{"formula": "tetragonal Cu₄Ni₅(301) slab", "sg": "I4/mmm, tetragonal", "case": "slab: large", "xc": "RPBE", "E_ads of CO (RPBE) [eV]": -1.72}